* Se (space group C2221): r2SCAN+D3(BJ) conventional cell volume (8 atoms) 235.7 Å³, volume per atom 29.47 Å³
* Sr$_{2}$ScAg$_{4}$Ge$_{3}$ (space group P$\bar{4}$m2): PET-MAD-S 1.6 (machine-learned potential) conventional cell volume 223.3 Å³, number of formula units Z 1, volume per atom 22.33 Å³
* Cu$_{4}$O$_{3}$ (space group I4$_{1}$/amd): MS2 conventional cell volume (Z = 4) 331.2 Å³
* SnGe12Si3 (space group P3m1): HSE06 conventional cell volume 368.2 Å³, number of atoms in the cell 16
* Cu$_{2}$Ga$_{2}$Te$_{3}$S (space group C2): HSE06 conventional cell volume (16 atoms) 403.8 Å³
* HoPSe$_{4}$ (space group P$\bar{1}$): r2SCAN+rVV10 conventional cell volume 319.9 Å³, number of formula units Z 2
* WMoTe$_{4}$ (space group P$\bar{6}$m2): HSE06+D3 conventional cell volume 142.2 Å³, number of formula units Z 1, volume per atom 23.70 Å³
* Na$_{3}$Rh$_{3}$GeO$_{8}$ (space group R$\bar{3}$m): r2SCAN conventional cell volume (hexagonal axes) 508.5 Å³, number of atoms in the cell 45
* Sc$_{35}$Al$_{12}$N$_{25}$ (space group C2/m): r2SCAN conventional cell volume (144 atoms) 1993 Å³
* AgHg2GaS4 (space group Pmn21): SevenNet-l3i5 (machine-learned potential) conventional cell volume 394.1 Å³, number of formula units Z 2
* Li12ReMoN8 (space group P-4m2): PET-OMat-S (machine-learned potential) conventional cell volume 218.0 Å³, number of atoms in the cell 22
* Ta$_{5}$Ge$_{4}$ (space group I4/m): r2SCAN conventional cell volume (Z = 2) 336.6 Å³, volume per atom 18.70 Å³
* YPdIn (space group F$\bar{4}$3m): PET-MAD-S 1.6 (machine-learned potential) conventional cell volume 294.2 Å³, number of atoms in the cell 12
* Ba$_{2}$PtGa$_{3}$ (space group Pmm2): r2SCAN conventional cell volume 166.0 Å³, number of formula units Z 1
* Ca2PdIrF8 (space group P-1): HSE06 conventional cell volume 180.8 Å³, number of formula units Z 1, volume per atom 15.07 Å³
* titanium tin carbide MAX phase: r2SCAN conventional cell volume 119.2 Å³, number of formula units Z 2
* TiAlO3 (space group R32, No. 155): SevenNet-0 (machine-learned potential) conventional cell volume (hexagonal axes, Z = 6) 291.4 Å³
* BaGe3S4 (space group Cmmm): PET-OMat-S (machine-learned potential) conventional cell volume (16 atoms) 378.5 Å³
* SrCd$_{3}$O$_{4}$ (space group Imm2): r2SCAN conventional cell volume (16 atoms) 262.7 Å³
* CdHg$_{5}$S$_{6}$ (space group Pm): PBE conventional cell volume (Z = 1) 320.9 Å³
* Ta$_{2}$W$_{4}$Mo$_{3}$ (space group P4/nmm): PBEsol conventional cell volume 286.6 Å³, number of formula units Z 2
* CsLaTi2S6 (space group P-6m2): PBEsol conventional cell volume 211.4 Å³, number of formula units Z 1
* tin monosulfide (space group P6$_{3}$/mmc): r2SCAN+rVV10 conventional cell volume (Z = 2) 97.72 Å³, volume per atom 24.43 Å³
* Ag$_{2}$Li$_{2}$TiS$_{4}$ (space group I$\bar{4}$2m): HSE06 conventional cell volume 383.4 Å³, number of formula units Z 2